DFT results

Mg(IO$_3$)$_2$·H$_2$O [P2$_1$/c]
functional: r2SCAN0, of the electrons alone, at long wavelengths
n$_{max}$ − n$_{min}$: 0.062
n: 1.661

Pd$_3$B(010)/AgYTe$_2$(100) interface
functional: r2SCAN+rVV10 with HSE06 band edges
remark: this method failed a lab check: a barrier's change between two metals on one substrate
E$_c$ − E$_F$ at the interface: 0.731 eV
E$_F$ − E$_v$ at the interface: 0.706 eV

RhNaS$_2$ [P$\bar{3}$m1]
functional: TASK
direction-averaged hole mass m$_h$ (harmonic mean): 1.264 m₀

CaZn2Si2O7·H2O [Aea2]
functional: HSE06
optical dielectric constant: 2.73
n: 1.65
n$_{max}$ − n$_{min}$: 0.010
sub-gap reflectivity R: 0.060
electronic polarizability volume: 14.6 Å³ per formula unit
experimental value: CaZn2Si2O7(H2O) (junitoite): refractive index 1.664 (at 589 nm)

Ta2In3 [P4/m]
functional: MACE-MPA-0 (machine-learned potential)
volume: 20.1 A^3/atom

LiGeSbTe$_3$ [P3m1]
functional: r2SCAN+rVV10
effective mass of conduction electrons within the a–b plane: 0.25 m₀
m$_e$*[001]: 0.92 m₀

Ga$_2$NiV [P4/mmm]
functional: r²SCAN
imaginary dielectric function ε$_2$ (interband only) at 3 eV: 14
imaginary dielectric function ε$_2$ (interband only) at 5 eV: 13

NbTlKCl$_6$ [P$\bar{3}$1c]
functional: r2SCAN+rVV10
volume: 30.2 A^3/atom

BaO(100)/hexagonal Si$_3$N$_4$(10$\bar{1}$0)
functional: r2SCAN+rVV10
interfacial work of separation: 2.57 J/m2
shortest interfacial contact distance: 1.64 Å

Mn$_5$MoTaHf$_2$ [R$\bar{3}$m]
functional: r²SCAN
crystallographic density D$_x$: 10.91 g cm⁻³
energy above the lowest-energy combination of other phases: 71 meV atom⁻¹
cohesion energy: 4.82 eV per atom
density of states at the Fermi energy: 0.85 per eV per atom

BiAuCl6 [P-1], (101) surface, ending in Cl over Cl and 4 Cl
functional: r2SCAN+rVV10
outward relaxation of surface Cl atoms relative to the slab center: 0.07 Å

VKSi$_2$O$_6$ [Pnma]
functional: r2SCAN+U+rVV10
crystallographic density D$_x$: 2.83 g cm⁻³
energy above the lowest-energy combination of other phases: 91 meV atom⁻¹

Ir$_4$MgY$_2$Si$_3$ [P$\bar{4}$m2]
functional: r²SCAN
n(Y 4d) per atom summed over filled states: 2.0
E$_F$-referenced center of mass of the occupied Y 4d partial DOS: -3.08 eV
n(Ir 5d) per atom summed over filled states: 8.2
E$_F$-referenced center of mass of the occupied Ir 5d partial DOS: -3.29 eV
n(Si 3p) per atom summed over filled states: 2.9
E$_F$-referenced center of mass of the occupied Si 3p partial DOS: -4.32 eV

Co$_2$P$_3$O$_{10}$ [P$\bar{1}$]
functional: r2SCAN+U shifted to the HSE06 gap
zero-frequency electronic refractive index: 1.76
optical dielectric constant: 3.11
n(589 nm): 1.35
birefringence Δn at long wavelengths: 0.342
optical anisotropy Δn (589 nm): 0.318
energy at which direct absorption first reaches 1 per micrometre: 1.43 eV

C16H20MnN8O6 [P-1]
functional: r2SCAN+rVV10
closest O–H contact distance: 0.98 Å
closest C–H contact distance: 1.08 Å
N–N nearest-neighbor distance: 1.16 Å
closest C–O contact distance: 1.25 Å
closest C–N contact distance: 1.35 Å
C–C nearest-neighbor distance: 1.38 Å

MgZn$_2$As$_2$O$_8$ [P2$_1$/c], nitrogen at the oxygen position, 4e site (0.21, 0.57, 0.14)
functional: r2SCAN with HSE06 band edges
remark: further charges may be stable
emission linewidth at 300 K for hole capture by the -1 charge state: 0.65 eV

ZrScBa$_2$O$_6$ [Fm$\bar{3}$m]
functional: r²SCAN
volume: 14.8 A^3/atom

fcc palladium, +1.6% biaxial strain parallel to (110)
functional: PET-OMat-S (machine-learned potential)
energy relative to the unstrained structure: 5.402 meV atom⁻¹
mean biaxial stress (tension positive): 3.524 GPa

Ir$_3$RhHf$_4$ [I4/mmm], 193Ir Mössbauer spectroscopy
functional: r²SCAN
average isomer shift relative to Ir metal: 1.72 mm/s

PbTl$_8$ [I4/mmm]
functional: r²SCAN
total magnetic moment per atom: 0.00 μ_B/atom

Cr$_4$BiAgO$_{14}$ [I4]
functional: r²SCAN
effective mass of conduction electrons within the a–b plane: 11 m₀
m$_e$*[001]: 24 m₀

TlS2IO8 [C2/m]
functional: r²SCAN
stiffness matrix element C$_{44}$: 5.8 GPa
stiffness matrix element C$_{55}$: 6.9 GPa
stiffness matrix element C$_{66}$: 4.0 GPa
stiffness matrix element C$_{15}$: 2.1 GPa
stiffness matrix element C$_{25}$: -4.0 GPa
stiffness matrix element C$_{35}$: -1.8 GPa

MnMgTeO$_6$ [P312]
functional: r2SCAN+U
shear modulus: 77.9 GPa
elastic modulus: 196 GPa
Poisson ratio (ν): 0.26
crystallographic density D$_x$: 5.18 g cm⁻³
incompressibility K: 126 GPa
universal anisotropy: 0.65

WZn$_3$O$_6$ [R$\bar{3}$]
functional: HSE06
calculated direct gap E$_g$^dir: 4.06 eV
calculated electronic band gap E$_g$ with SOC included: 3.85 eV